First-principles data

Mg2CO3F2 in C2/c by r2SCAN+U → theoretical direct gap Eg^dir 6.62 eV
yavapaiite-type BaMoP2O8 by DFT-HSE06 → theoretical direct gap Eg^dir 1.92 eV